| Compound | Space group | Theory | Result |
|---|---|---|---|
| Fe3CoAl4 | P4/mmm | DFT (PBEsol) | conventional cell volume 91.52 Å³; number of formula units Z 1; volume per atom 11.44 Å³ |
| NiAg | P-6m2 | DFT (PBE) | conventional cell volume (2 atoms) 28.78 Å³; volume per atom 14.39 Å³ |